DFT results

GdAuIn [No. 189]; DFT (r2SCAN); E$_{hull}$: 0.0 meV/atom; atomization energy per atom: 4.10 eV/atom; DOS at E$_F$: 0.37 per eV per atom; band-structure Sommerfeld coefficient γ$_{band}$: 2.61 mJ/(mol K²); mass density: 11.15 g cm⁻³; SOC-corrected formation energy: -0.850 eV/atom
WFeSi [No. 216]; DFT (r2SCAN); heat capacity at constant volume (50 K): 8.1 J/(mol K); heat capacity at constant volume (100 K): 27.6 J/(mol K); heat capacity at constant volume (200 K): 54.0 J/(mol K); heat capacity at constant volume (298 K): 63.9 J/(mol K); heat capacity at constant volume (600 K): 72.0 J/(mol K); heat capacity at constant volume (1000 K): 73.8 J/(mol K)
L12 PtCo$_3$, (110)-plane biaxial strain: -2.4%; PBEsol+DMFT; electronic specific heat coefficient C$_{el}$/T: 51.64 mJ/(mol K²)
Sc$_2$CoRh [No. 123]; DFT (r2SCAN); E$_{hull}$: 0.0 meV/atom; atomization energy per atom: 5.25 eV/atom; DOS at E$_F$: 0.32 per eV per atom; band-structure Sommerfeld coefficient γ$_{band}$: 3.00 mJ/(mol K²); mass density: 6.52 g cm⁻³